Computed values

formula & symmetry & system & theory & remark & result & expt. \\
\hline
Ca2GaO3Br & P4/nmm & at 9 GPa & HSE06 & - & calculated Eg (direct) 5.452 eV & - \\
LaSeF & P-6m2 & - & r2SCAN & - & formation enthalpy -3.33 eV/atom & - \\
C6 Mo1 Nb1 W4 & P-6m2, no. 187 & - & PET-OMat-S (machine-learned potential) & - & minimum optical phonon frequency ω_min at the Γ point (imaginary modes negative) 69.94 cm^-1 & - \\
anti-PbO-type cobalt monoselenide & - & - & r²SCAN+rVV10 & - & density 6.19 g cm⁻³; ΔE vs. competing phases 104 meV/atom; atomisation energy per atom 4.02 eV/atom; electronic density of states at the Fermi level N(EF) 0.74 per eV per atom & CoSe (B8, P63/mmc): density 7.647 g/cm³; CoSe (P63/mmc): cohesive energy 721 kJ/mol (heats of formation) \\
BaCo2(PO4)2 & R-3 & - & r²SCAN+U & - & wavenumber shift per unit pressure of the highest-lying mode 6.4 cm-1/GPa; Grüneisen parameter γi of the highest-wavenumber mode 0.37; minimum phonon Gruneisen parameter with a low-frequency cutoff of 50 cm-1 0.0; B 68 GPa & - \\
Ge1 Rh4 Sb3 Sr2 & P-4m2, no. 115 & - & r2SCAN & - & total magnetic moment per atom 0.04 μB per atom & - \\
Bi1 Mg1 Sb1 Sr2 & Cmc21, no. 36 & - & r²SCAN+rVV10 & - & Bi NQCC (absolute value) 230 MHz; maximum bismuth nuclear quadrupole resonance (NQR) frequency 35.4 MHz; principal EFG component Vzz at the Sb site -9.21 ×10²¹ V/m²; Sb quadrupolar asymmetry parameter ηQ 0.09; Sb NQCC (absolute value) 121 MHz; maximum antimony nuclear quadrupole resonance (NQR) frequency 36.2 MHz & - \\
LaTiN2 & P4/nmm & - & r2SCAN & - & imaginary part of the interband dielectric function at 3 eV 4.1; imaginary part of the interband dielectric function at 5 eV 7.2 & - \\
Mo1 Se2 Te2 W1 & P-6m2, no. 187 & - & r²SCAN+rVV10 & - & Pugh's ratio B/G 1.35; longitudinal wave speed cL 3.30 km/s; transverse elastic wave velocity vt 2.01 km/s; average elastic wave velocity vm 2.22 km/s; Debye temp. 233 K; amorphous limit of the lattice thermal conductivity 0.50 W/m·K & - \\
Ge3 La1 Pt1 & I4mm, no. 107 & (100) slab, 4.5 Å film & r2SCAN & - & electron work function 4.29 eV & - \\
melilite-type Ca2MgGe2O7 & - & - & r²SCAN shifted to the HSE06 gap & - & n(0) 1.71; electronic contribution to the dielectric constant 2.91; n(589 nm) 1.73; long-wavelength birefringence 0.048; birefringence (λ = 589 nm) 0.050; Abbe value 48 & - \\
G-phase MnAl12 & - & - & r2SCAN & - & cell parameter a 7.415 angstrom & a = 7.5 Å (1/0 cubic approximant) \\
Am1 Mn1 O3 & Pnma, no. 62 & - & r²SCAN+U & - & density of electronic states at εF 0.066 per eV per atom & - \\
Cu1 In1 Mg2 S4 & I-42m, no. 121 & (110) slab, terminated by S over 2 Mg, from the bulk band edges & r2SCAN & - & surface ionization potential (IP) 5.37 eV & - \\
Y6Al2CN & Fm-3m & - & r2SCAN & - & ⟨q_Bader⟩(Y) 1.53 e; ⟨q_Bader⟩(Al) -2.35 e; ⟨q_Bader⟩(C) -2.42 e; ⟨q_Bader⟩(N) -2.07 e & - \\
Ag1 La3 S7 Si1 & P63, no. 173 & (10-11) slab, terminated by S (out of LaS) over a half-occupied layer of S, La and SiS, from the bulk band edges & HSE06 & - & surface EA 4.08 eV & - \\
AgGaSnTe4 & I-4 & electrons & r²SCAN + spin-orbit coupling & The undoped crystal's own electrons and holes change the coefficient by 10 μV/K or more up to 10¹⁹ per cm³ at 900 K, and the second set's often at heavier doping and lower temperature too. Those values hang on the gap, and on giving electrons and holes the same relaxation time. r2SCAN usually makes a gap too narrow. HSE06 gives these bands a gap of 0.96 eV & maximum power factor per unit relaxation time (PF/τ) for Seebeck magnitudes ≥ 100 μV/K at room temperature 2.5 ×10¹⁰ W/(m K² s); maximum power factor per unit relaxation time (PF/τ) for Seebeck magnitudes ≥ 100 μV/K at 600 K 17 ×10¹⁰ W/(m K² s) & - \\
fluorite-type mercury difluoride & - & - & HSE06, corrected for spin-orbit coupling & - & formation enthalpy -1.47 eV/atom & formation enthalpy -422.6 kJ/mol, or -1.46 eV/atom (fluorite (C1), 298.15 K) \\
Ba2 O6 Re1 Sm1 & Fm-3m, no. 225 & (111) slab, terminated by Ba over 3 O and, on the other side, terminated by Sm over Ba & r2SCAN & - & mean surface energy γ 1.28 J/m^2; half the trace of the mean surface stress tensor (tensile positive) 1.6 N/m & - \\
BaPdTeO6 & P312 & interstitial Te & HSE06 & further charges may be stable & transition level ε(+1/0) measured from the VBM 2.26 eV; transition level ε(+1/0) measured down from the CBM 1.05 eV & - \\
Ga2 Mg4 Zn1 & R-3m, no. 166 & - & r2SCAN & - & modulus of rigidity 15.8 GPa; E-modulus 42.9 GPa; Poisson ratio (ν) 0.36; density 3.62 g cm⁻³; bulk modulus 49.5 GPa; elastic anisotropy index Aᵁ 6.6 & - \\
Ru1 Si1 Y1 & Pnma, no. 62 & - & r2SCAN & - & superconducting Tc (mu* = 0.10) 3.5 K; superconducting Tc (mu* = 0.16) 1.3 K & - \\
Al2O3 & - & C migration by the vacancy mechanism, θ-phase, on O's site, paired with a vacancy of O, charge 0 & RPA+ on r²SCAN's orbitals & r2SCAN's barrier changed by +0.39 eV from the smaller supercell to the larger, so it may not be converged in the cell's size; this method missed its lab check & migration energy barrier in the [0 1 0] direction 3.52 eV & - \\
SnN2 & Pa-3 & (001) surface, 5.1 Å film & HSE06 & - & surface EA 3.48 eV & - \\
Cl6 Li1 Rb2 Rh1 & P-3m1, no. 164 & - & r²SCAN+rVV10 & - & DOS effective mass md* of the conduction band 4.6 m₀; conduction-band effective DOS at room temperature 2.5e+20 cm⁻³; energy separation between the two lowest conduction bands 0.32 eV; hole effective mass mh* 3.8 m₀; density of states effective mass of holes 7.5 m₀; Nv at room temperature 5.1e+20 cm⁻³ & - \\
Ba1 F6 In1 & P2/c, no. 13 & - & r2SCAN & - & In NQCC (absolute value) 199 MHz; maximum indium nuclear quadrupole resonance (NQR) frequency 33.1 MHz & - \\
Na3Pu2VSe6 & C2/m & - & r2SCAN & - & saturation magnetisation μ_0M_s 0.47 T; spin polarisation at the Fermi level 100 % & - \\
Au1 Cs1 O1 & I4/mmm, no. 139 & - & r²SCAN+rVV10 & - & square root of the c-axis mean-square displacement (MSD) of Cs at 298 K 0.136 angstrom; u_rms,⊥c(Cs, 298 K) 0.142 angstrom; square root of the c-axis mean-square displacement (MSD) of Au at 298 K 0.134 angstrom; u_rms,⊥c(Au, 298 K) 0.119 angstrom; square root of the c-axis mean-square displacement (MSD) of O at 298 K 0.157 angstrom; u_rms,⊥c(O, 298 K) 0.127 angstrom & - \\
Cu1 Lu1 S2 & P3m1, no. 156 & (10-12) slab, terminated by S over Cu, from the bulk band edges & r2SCAN & - & surface ionization potential (IP) 4.87 eV & - \\
Se7 Sn4 & R-3, no. 148 & - & r²SCAN+rVV10 & - & K0 33 GPa & - \\
Mn3Ga2O8 & C2/m & - & r²SCAN+U with the gap of HSE06, with independent particles & - & thin-film extinction coefficient (k) at λ = 248 nm 0.77; film n at 248 nm 2.48 & - \\
O6 Si2 Zr1 & P-31m, no. 162 & - & AFQMC on the volume (with the RPA's size correction and r²SCAN's curve) & - & V_AFQMC 9.39 Å^3/atom; auxiliary-field QMC bulk modulus B 267 GPa & - \\